Computed values

* La₁.₇₅Gd₀.₂₅O₃ in Ia-3, #206, chemically disordered alloy: r²SCAN mixing energy 5.7 meV/atom, interaction parameter 0.129 eV per shared site, net spin moment 0.00 μB/atom, density 6.07 g/cm³, volume above Vegard's law 0.0 %
* MgTi0.875Ge0.125O3 in R-3, random alloy: r²SCAN mixing energy 5.9 meV/atom, interaction parameter 0.270 eV per shared site, density 4.03 g/cm³, volume above Vegard's law 0.0 %
* Pt₀.₇₆₂Mo₀.₂₃₈S₂ in P-3m1, #164, chemically disordered alloy: r2SCAN+rVV10 mixing energy 31.5 meV/atom, interaction parameter 0.521 eV per shared site, net spin moment 0.06 μB/atom, density 6.84 g/cm³, volume above Vegard's law 2.8 %
* Ta3BGa in P4/mbm, random alloy: r²SCAN mixing energy 108.0 meV/atom, interaction parameter 1.080 eV per shared site, density 14.25 g/cm³, volume above Vegard's law 0.8 %
* Zr₅Pt₁.₅Ir₁.₅ in P6₃/mcm, #193, chemically disordered alloy: r²SCAN mixing energy -3.6 meV/atom, interaction parameter -0.038 eV per shared site, density 10.98 g/cm³, volume above Vegard's law 0.0 %
* Ti₂Al₀.₅Ga₀.₅C in P6₃/mmc, #194, chemically disordered alloy: r²SCAN mixing energy 3.3 meV/atom, interaction parameter 0.052 eV per shared site, density 4.72 g/cm³, volume above Vegard's law 0.0 %
* Sb2S2.688Se0.312 in Pnma, random alloy: r2SCAN+rVV10 mixing energy 2.5 meV/atom, interaction parameter 0.044 eV per shared site, density 4.70 g/cm³, volume above Vegard's law 0.0 %
* Cu2ZnSi0.75Sn0.25S4 in Pmn21, random alloy: r²SCAN mixing energy 5.8 meV/atom, interaction parameter 0.248 eV per shared site, density 4.19 g/cm³, volume above Vegard's law 0.0 %